{"compound": "BiTeOF7", "space_group": "P-1", "method": "r²SCAN+rVV10", "self-trapped electron level depth [eV]": 3.30, "stabilization energy due to electron self-trapping [eV]": 1.53, "self-trapping energy E_ST of an electron polaron on a metal or metalloid atom [eV]": 1.53}